Calculated properties

compound; symmetry; case; method; remark; result
ceria (CeO2); -; O self-interstitial (O_i), in the growth limit that most favours this defect; r²SCAN with HSE06 band edges; further charges may be stable; "formation energy in the +1 charge state with the Fermi level at the valence band maximum 1.90 eV; formation energy in the 0 charge state with the Fermi level at the valence band maximum 2.87 eV; formation energy in the -1 charge state with the Fermi level at the valence band maximum 5.34 eV"
AgInTe2; I-42d; antisite In on the Ag sublattice (InAg), in the growth limit that most favours this defect; r²SCAN+rVV10 with HSE06 band edges; further charges may be stable; "formation energy in the +2 charge state with the Fermi level at the valence band maximum -0.38 eV; formation energy in the 0 charge state with the Fermi level at the valence band maximum 1.23 eV"
Ba2TiSnO6; Fm-3m; K on Ba's site, in the growth that favours it most; r²SCAN with HSE06 band edges; further charges may be stable; "formation energy in the +1 charge state with the Fermi level at the valence band maximum 1.67 eV; formation energy in the 0 charge state with the Fermi level at the valence band maximum 1.67 eV; formation energy in the -1 charge state with the Fermi level at the valence band maximum 2.13 eV"
Ba2ZnBi2; Ibam; O dopant on a Bi site (OBi), in the growth limit that most favours this defect; r²SCAN+rVV10 with HSE06 band edges; -; "formation energy in the +1 charge state with the Fermi level at the valence band maximum 1.97 eV; formation energy in the 0 charge state with the Fermi level at the valence band maximum 2.33 eV; formation energy in the -1 charge state with the Fermi level at the valence band maximum 2.40 eV"
InGeS3; P-31m; F dopant on a S site (FS), in the growth limit that most favours this defect; r²SCAN+rVV10 with HSE06 band edges; -; "formation energy in the +1 charge state with the Fermi level at the valence band maximum -0.01 eV; formation energy in the 0 charge state with the Fermi level at the valence band maximum 0.99 eV; formation energy in the -1 charge state with the Fermi level at the valence band maximum 2.00 eV"
Pb5ZrTi4O15; Cmm2; Zr vacancy, in the growth that favours it most; r²SCAN with HSE06 band edges; further charges may be stable; "formation energy in the +4 charge state with the Fermi level at the valence band maximum 4.49 eV; formation energy in the +3 charge state with the Fermi level at the valence band maximum 4.01 eV; formation energy in the +2 charge state with the Fermi level at the valence band maximum 4.33 eV; formation energy in the +1 charge state with the Fermi level at the valence band maximum 4.68 eV; formation energy in the 0 charge state with the Fermi level at the valence band maximum 4.84 eV; formation energy in the -1 charge state with the Fermi level at the valence band maximum 5.78 eV"
K2LiGaF6; Fm-3m; antisite Li on the Ga sublattice (LiGa), in the growth limit that most favours this defect; r²SCAN with HSE06 band edges; further charges may be stable; "formation energy in the -1 charge state with the Fermi level at the valence band maximum 3.27 eV; formation energy in the -2 charge state with the Fermi level at the valence band maximum 7.52 eV"
Sr2Ti3O8; C2/m; interstitial H, in the growth that favours it most; r²SCAN with HSE06 band edges; -; "formation energy in the +1 charge state with the Fermi level at the valence band maximum -2.25 eV; formation energy in the -1 charge state with the Fermi level at the valence band maximum 5.54 eV"
KGeO(PO4); Pna21; Tm on K's site, site 4a at 0.12 0.78 0.25, in the growth that favours it most; r²SCAN with HSE06 band edges; further charges may be stable; "formation energy in the +2 charge state with the Fermi level at the valence band maximum -3.29 eV; formation energy in the +1 charge state with the Fermi level at the valence band maximum 1.01 eV; formation energy in the 0 charge state with the Fermi level at the valence band maximum 4.53 eV"
K2AgSb; Cmcm; Sn dopant on a Sb site (SnSb), in the growth limit that most favours this defect; r²SCAN+rVV10 with HSE06 band edges; -; "formation energy in the +1 charge state with the Fermi level at the valence band maximum 0.49 eV; formation energy in the 0 charge state with the Fermi level at the valence band maximum 0.62 eV; formation energy in the -1 charge state with the Fermi level at the valence band maximum 1.65 eV"
CdGaSbS; R3m; Ga vacancy (VGa), in the growth limit that most favours this defect; r²SCAN+rVV10 with HSE06 band edges; further charges may be stable; "formation energy in the +1 charge state with the Fermi level at the valence band maximum 2.70 eV; formation energy in the 0 charge state with the Fermi level at the valence band maximum 2.26 eV; formation energy in the -1 charge state with the Fermi level at the valence band maximum 2.29 eV; formation energy in the -2 charge state with the Fermi level at the valence band maximum 2.96 eV; formation energy in the -3 charge state with the Fermi level at the valence band maximum 4.01 eV"
Sr3Ga2O6; I4/mmm; O vacancy, site 8g at 0 0.5 0.08, in the growth that favours it most; r²SCAN with HSE06 band edges; -; "formation energy in the +2 charge state with the Fermi level at the valence band maximum -4.16 eV; formation energy in the 0 charge state with the Fermi level at the valence band maximum 0.83 eV"
Ru3Al2Si3; P-1; Ti dopant on an Al site (TiAl), 2i site, fractional coordinates 0.42, 0.67, 0.06, growth regime where this defect forms most readily; r²SCAN with HSE06 band edges; further charges may be stable; "formation energy in the +1 charge state with the Fermi level at the valence band maximum 0.99 eV; formation energy in the 0 charge state with the Fermi level at the valence band maximum 1.20 eV; formation energy in the -1 charge state with the Fermi level at the valence band maximum 1.90 eV"
bixbyite In2O3; -; Ca dopant on an In site (CaIn), Wyckoff position 24d at (0.28, 0, 0.25), chemical potential limit that minimizes the defect formation energy; r²SCAN with HSE06 band edges; further charges may be stable; formation energy in the -1 charge state with the Fermi level at the valence band maximum 2.94 eV
In2MoO4(TeO3)2; P21/c; antisite Te on the Mo sublattice (TeMo), in the growth limit that most favours this defect; r²SCAN+rVV10 with HSE06 band edges; further charges may be stable; "formation energy in the -2 charge state with the Fermi level at the valence band maximum 6.50 eV; formation energy in the -3 charge state with the Fermi level at the valence band maximum 9.64 eV"
ZnAlSbTe; R3m; Al on Zn's site, in the growth that favours it most; r²SCAN+rVV10 with HSE06 band edges; -; "formation energy in the +1 charge state with the Fermi level at the valence band maximum -0.53 eV; formation energy in the -1 charge state with the Fermi level at the valence band maximum 3.01 eV"
β-Ga2O3; C2/m; P on O's site, site 4i at 0.5 0 0.76, in the growth that favours it most; r²SCAN with HSE06 band edges; further charges may be stable; "formation energy in the 0 charge state with the Fermi level at the valence band maximum 3.80 eV; formation energy in the -1 charge state with the Fermi level at the valence band maximum 7.71 eV"
CdBe2Se3; Fdd2; interstitial H, in the growth that favours it most; r²SCAN with HSE06 band edges; -; "formation energy in the +1 charge state with the Fermi level at the valence band maximum 0.83 eV; formation energy in the -1 charge state with the Fermi level at the valence band maximum 3.82 eV"
SrBe2N2; I4/mcm; N self-interstitial (N_i), in the growth limit that most favours this defect; r²SCAN with HSE06 band edges; -; "formation energy in the +1 charge state with the Fermi level at the valence band maximum 2.45 eV; formation energy in the 0 charge state with the Fermi level at the valence band maximum 3.28 eV; formation energy in the -1 charge state with the Fermi level at the valence band maximum 4.82 eV; formation energy in the -2 charge state with the Fermi level at the valence band maximum 8.22 eV; formation energy in the -3 charge state with the Fermi level at the valence band maximum 11.23 eV"
BaGaF5; P212121; Ba self-interstitial (Ba_i), in the growth limit that most favours this defect; r²SCAN with HSE06 band edges; further charges may be stable; "formation energy in the +2 charge state with the Fermi level at the valence band maximum -5.70 eV; formation energy in the 0 charge state with the Fermi level at the valence band maximum 7.64 eV"
Bi6ZnO7(PO4)2; C2; Bi vacancy (VBi), 4c position, (x, y, z) = (0.07, 1.01, 0.92), growth chemical potentials minimizing the defect's E_form; r²SCAN with HSE06 band edges; further charges may be stable; "formation energy in the +2 charge state with the Fermi level at the valence band maximum 2.49 eV; formation energy in the +1 charge state with the Fermi level at the valence band maximum 2.95 eV; formation energy in the 0 charge state with the Fermi level at the valence band maximum 4.48 eV; formation energy in the -1 charge state with the Fermi level at the valence band maximum 5.99 eV; formation energy in the -3 charge state with the Fermi level at the valence band maximum 8.30 eV"
10H-ZnS; -; Cl dopant on a S site (ClS), growth environment in which the defect forms most readily, lattice site 2b (1/3, 2/3, 0.18); r²SCAN with HSE06 band edges; further charges may be stable; "formation energy in the +1 charge state with the Fermi level at the valence band maximum -1.46 eV; formation energy in the -1 charge state with the Fermi level at the valence band maximum 5.18 eV"
RbBS3; P21/c; N on S's site, site 4e at 0.06 0.7 0.87, in the growth that favours it most; r²SCAN with HSE06 band edges; -; "formation energy in the +1 charge state with the Fermi level at the valence band maximum 2.19 eV; formation energy in the 0 charge state with the Fermi level at the valence band maximum 2.66 eV; formation energy in the -1 charge state with the Fermi level at the valence band maximum 4.01 eV"
tilasite (CaMg(AsO4)F); -; La dopant on a Ca site (LaCa), in the growth limit that most favours this defect; r²SCAN with HSE06 band edges; -; "formation energy in the +1 charge state with the Fermi level at the valence band maximum -3.50 eV; formation energy in the -1 charge state with the Fermi level at the valence band maximum 6.78 eV"
PbUO4; Pbcm; Pb vacancy (VPb), in the growth limit that most favours this defect; r²SCAN with HSE06 band edges; further charges may be stable; "formation energy in the +2 charge state with the Fermi level at the valence band maximum 2.81 eV; formation energy in the +1 charge state with the Fermi level at the valence band maximum 3.25 eV; formation energy in the 0 charge state with the Fermi level at the valence band maximum 3.19 eV; formation energy in the -2 charge state with the Fermi level at the valence band maximum 4.01 eV"
Pb2B2O5; P1; B vacancy, site 1a at 0.49 0.86 0.39, in the growth that favours it most; r²SCAN with HSE06 band edges; further charges may be stable; "formation energy in the +2 charge state with the Fermi level at the valence band maximum 1.37 eV; formation energy in the +1 charge state with the Fermi level at the valence band maximum 1.94 eV; formation energy in the 0 charge state with the Fermi level at the valence band maximum 3.65 eV; formation energy in the -1 charge state with the Fermi level at the valence band maximum 4.86 eV; formation energy in the -3 charge state with the Fermi level at the valence band maximum 8.08 eV"
K3VO3S; P21/m; K vacancy, site 2e at 0.72 0.25 0.22, in the growth that favours it most; r²SCAN with HSE06 band edges; further charges may be stable; "formation energy in the 0 charge state with the Fermi level at the valence band maximum 1.61 eV; formation energy in the -1 charge state with the Fermi level at the valence band maximum 2.74 eV"
Ca3Cu2Zn2As4; P-3m1; Zn vacancy, in the growth that favours it most; r²SCAN with HSE06 band edges; -; "formation energy in the 0 charge state with the Fermi level at the valence band maximum 0.12 eV; formation energy in the -1 charge state with the Fermi level at the valence band maximum 0.13 eV; formation energy in the -2 charge state with the Fermi level at the valence band maximum 0.17 eV"
Cu2TiSe3; C2/m; Se vacancy, site 4i at 0.42 0 0.64, in the growth that favours it most; r²SCAN with HSE06 band edges; -; "formation energy in the +2 charge state with the Fermi level at the valence band maximum 1.35 eV; formation energy in the +1 charge state with the Fermi level at the valence band maximum 1.75 eV; formation energy in the 0 charge state with the Fermi level at the valence band maximum 2.40 eV; formation energy in the -1 charge state with the Fermi level at the valence band maximum 3.16 eV"
Bi3Al5O12; Ia-3d; Sn dopant on a Bi site (SnBi), in the growth limit that most favours this defect; r²SCAN with HSE06 band edges; -; "formation energy in the 0 charge state with the Fermi level at the valence band maximum 2.21 eV; formation energy in the -1 charge state with the Fermi level at the valence band maximum 4.39 eV"
Cd4OS3; Pmn21; N dopant on a S site (NS), 4b position, fractional coordinates 0.25, 0.33, 0.11, optimal growth conditions for forming the defect; r²SCAN with HSE06 band edges; -; "formation energy in the 0 charge state with the Fermi level at the valence band maximum 3.34 eV; formation energy in the -1 charge state with the Fermi level at the valence band maximum 4.28 eV"
SrCaSe2; P4/nmm; N on Se's site, site 2c at 0.25 0.25 0.87, in the growth that favours it most; r²SCAN+rVV10 with HSE06 band edges; further charges may be stable; "formation energy in the +2 charge state with the Fermi level at the valence band maximum 1.54 eV; formation energy in the +1 charge state with the Fermi level at the valence band maximum 1.87 eV; formation energy in the 0 charge state with the Fermi level at the valence band maximum 2.07 eV; formation energy in the -1 charge state with the Fermi level at the valence band maximum 3.33 eV"